r²SCAN+rVV10 run on MgTi4Te8 [R-3m] finished: average net Bader charge per Mg atom = 1.64 e, average net Bader charge per Ti atom = 1.47 e, average net Bader charge per Te atom = -0.94 e
r²SCAN+rVV10 run on SnNbF7 [P2_1/m] finished: average net Bader charge per Sn atom = 1.74 e, average net Bader charge per Nb atom = 3.14 e, average net Bader charge per F atom = -0.70 e
DFT-r2SCAN run on Ba2Ag3ZnIn4 [P-4m2] finished: average net Bader charge per Ba atom = 1.28 e, average net Bader charge per Ag atom = -0.66 e, average net Bader charge per Zn atom = -0.26 e, average net Bader charge per In atom = -0.08 e
r²SCAN+rVV10 run on CrSbS2 [Pc] finished: average net Bader charge per Cr atom = 1.40 e, average net Bader charge per Sb atom = 0.48 e, average net Bader charge per S atom = -0.94 e
DFT-r2SCAN run on Cr2CoC [Pnma] finished: average net Bader charge per Cr atom = 0.78 e, average net Bader charge per Co atom = -0.09 e, average net Bader charge per C atom = -1.48 e
DFT-r2SCAN run on AlCrSe3 [Pnma] finished: average net Bader charge per Al atom = 2.23 e, average net Bader charge per Cr atom = 1.28 e, average net Bader charge per Se atom = -1.17 e
DFT-r2SCAN run on Zn2MoO4(TeO3) [P21] finished: average net Bader charge per Zn atom = 1.42 e, average net Bader charge per Mo atom = 2.74 e, average net Bader charge per Te atom = 2.39 e, average net Bader charge per O atom = -1.14 e
r²SCAN+rVV10 run on C26H22Cu3N8O10 [P-1] finished: average net Bader charge per Cu atom = 0.97 e, average net Bader charge per C atom = 0.59 e, average net Bader charge per O atom = -1.24 e, average net Bader charge per N atom = -1.31 e, average net Bader charge per H atom = 0.21 e
r²SCAN+rVV10 run on C10H6CuN4O4 [P21/c] finished: average net Bader charge per Cu atom = 1.19 e, average net Bader charge per C atom = 0.80 e, average net Bader charge per O atom = -1.23 e, average net Bader charge per N atom = -1.30 e, average net Bader charge per H atom = 0.15 e
r²SCAN+rVV10 run on Sr3Ga2P4 [Pnnm] finished: average net Bader charge per Sr atom = 1.43 e, average net Bader charge per Ga atom = 0.78 e, average net Bader charge per P atom = -1.46 e
DFT-r2SCAN run on MgCu5Al2 [I4_1/amd] finished: average net Bader charge per Mg atom = 1.59 e, average net Bader charge per Cu atom = -0.81 e, average net Bader charge per Al atom = 1.24 e
DFT-r2SCAN run on MgVPd4 [P4/mmm] finished: average net Bader charge per Mg atom = 1.57 e, average net Bader charge per V atom = 1.10 e, average net Bader charge per Pd atom = -0.67 e
DFT-r2SCAN run on La11Mg9Ni4 [Cmmm] finished: average net Bader charge per La atom = 0.82 e, average net Bader charge per Mg atom = -0.14 e, average net Bader charge per Ni atom = -1.93 e
r²SCAN+U run on NiPtTaO6 [P4_2nm] finished: average net Bader charge per Ni atom = 1.43 e, average net Bader charge per Pt atom = 1.88 e, average net Bader charge per Ta atom = 3.03 e, average net Bader charge per O atom = -1.06 e
DFT-r2SCAN run on Ti6PtAs2 [P-62m] finished: average net Bader charge per Ti atom = 1.10 e, average net Bader charge per Pt atom = -2.68 e, average net Bader charge per As atom = -1.95 e
DFT-r2SCAN run on Y4ZnTe [Pnma] finished: average net Bader charge per Y atom = 1.02 e, average net Bader charge per Zn atom = -2.24 e, average net Bader charge per Te atom = -1.83 e
DFT-r2SCAN run on MgRhBi2 [P-3m1] finished: average net Bader charge per Mg atom = 1.53 e, average net Bader charge per Rh atom = -0.93 e, average net Bader charge per Bi atom = -0.30 e
DFT-r2SCAN run on Hf2NiRhCu2Al2 [P-4m2] finished: average net Bader charge per Hf atom = 1.57 e, average net Bader charge per Ni atom = -1.55 e, average net Bader charge per Rh atom = -2.18 e, average net Bader charge per Cu atom = -0.92 e, average net Bader charge per Al atom = 1.22 e
DFT-r2SCAN run on Y6Fe2Sb [Immm] finished: average net Bader charge per Y atom = 1.05 e, average net Bader charge per Fe atom = -2.04 e, average net Bader charge per Sb atom = -2.22 e
r²SCAN+rVV10 run on Cs3La2BiTe6 [C2/m] finished: average net Bader charge per Cs atom = 0.76 e, average net Bader charge per La atom = 1.76 e, average net Bader charge per Bi atom = 0.92 e, average net Bader charge per Te atom = -1.12 e
DFT-r2SCAN run on Tl2Al2Sb2O7 [P-3m1] finished: average net Bader charge per Tl atom = 0.79 e, average net Bader charge per Al atom = 2.57 e, average net Bader charge per Sb atom = 1.86 e, average net Bader charge per O atom = -1.49 e
DFT-r2SCAN run on SrCu3S3 [R-3] finished: average net Bader charge per Sr atom = 1.48 e, average net Bader charge per Cu atom = 0.54 e, average net Bader charge per S atom = -1.03 e
DFT-r2SCAN run on KLiRhF5 [C2/c] finished: average net Bader charge per K atom = 0.91 e, average net Bader charge per Li atom = 0.92 e, average net Bader charge per Rh atom = 1.69 e, average net Bader charge per F atom = -0.70 e
DFT-r2SCAN run on YAuAl3 [Pnma] finished: average net Bader charge per Y atom = 1.52 e, average net Bader charge per Au atom = -3.66 e, average net Bader charge per Al atom = 0.71 e